Computed values

| Crystal | Space group | System | Functional | Electronic heat capacity coefficient γ [mJ/(mol K²)] |
|---|---|---|---|---|
| C11b Cr2Al | - | - | PBEsol+DMFT | 9.819 |
| tetragonal V5W2Cr | I4/mmm | at 6 GPa | PBEsol+DMFT | 26.552 |